DFT results

Lu2AgSn [#225] was studied in PET-OMat-S (machine-learned potential), where its unit-cell volume (Z = 4) equals 380.5 Å³.
Within r2SCAN+rVV10, NpH3CPO5 [#2] is found to have a unit cell volume (Z = 2) of 286.2 Å³.
Lu5YO9 [#157] was studied in SevenNet-0 (machine-learned potential), where its unit cell volume (Z = 1) equals 193.4 Å³.
Sn3SiO8 [P3m1] was studied in PBE, where its unit cell volume equals 309.7 Å³ and its number of formula units Z equals 1.
antiferroelectric orthorhombic PbHfO3 was studied in r2SCAN+rVV10, where its cell volume equals 557.2 Å³ and its number of atoms in the cell equals 40.
Within r2SCAN, LaRh2Pb2 [P4/nmm] is found to have a cell volume V (10 atoms) of 232.4 Å³.
Within r2SCAN+rVV10, C5H13NO [#19] is found to have a unit-cell volume of 591.2 Å³, a number of formula units Z of 4 and a volume per atom of 7.390 Å³.
Within r2SCAN, Ti4Fe3Pt [#123] is found to have a volume of the unit cell of 112.5 Å³ and a number of formula units Z of 1.
Within r2SCAN, wurtz-stannite Ag2CdGeS4 is found to have a unit cell volume of 368.0 Å³ and a number of atoms in the cell of 16.
pyrochlore Mn2In2O7 was studied in r2SCAN+U, where its volume of the conventional unit cell equals 922.2 Å³ and its number of formula units Z equals 8.
CaRuGa2 [R-3m] was studied in r2SCAN, where its unit cell volume (hexagonal axes, 12 atoms) equals 240.8 Å³.
Within AM05, rocksalt SrS [#225] is found to have a unit cell volume of 215.8 Å³ and a number of atoms in the cell of 8.
Within PBEsol, Ta3VC4 [Cmmm] is found to have a unit cell volume of 168.1 Å³ and a number of formula units Z of 2.
NiPdTi2 [#6] was studied in MACE-MPA-0 (machine-learned potential) (remark: doubtful), where its cell volume V (4 atoms) equals 58.37 Å³.
FeNi2Ge [#225] was studied in LDA, where its volume of the unit cell equals 177.0 Å³ and its number of atoms in the cell equals 16.
Within r2SCAN+rVV10, LaGaTe3 [P-1] is found to have a volume of the conventional unit cell (Z = 16) of 2518 Å³.
Within r2SCAN, IrBiSb [#14] is found to have a unit cell volume of 284.9 Å³ and a number of formula units Z of 4.
B2 NiAl [Pm-3m] was studied in r2SCAN+rVV10, where its unit cell volume (2 atoms) equals 23.29 Å³ and its volume per atom equals 11.64 Å³.
TaVC2 [#123] was studied in PBE, where its unit cell volume (4 atoms) equals 41.13 Å³.
Fe12ThO20 [#196] was studied in r2SCAN+U, where its unit cell volume (Z = 4) equals 1936 Å³ and its volume per atom equals 14.67 Å³.
SrCaPdO3 [#12] was studied in r2SCAN, where its unit-cell volume (Z = 4) equals 338.2 Å³ and its volume per atom equals 14.09 Å³.
Within LDA, 2H-WSe2 [P63/mmc] is found to have a unit cell volume (Z = 2) of 116.8 Å³.
In3AlAs2Sb2 [P3m1] was studied in LDA, where its unit cell volume equals 233.7 Å³ and its number of formula units Z equals 1.
Within GFN1-xTB (tight binding), CuAu-ordered GaP0.5As0.5 is found to have a conventional cell volume (4 atoms) of 92.68 Å³.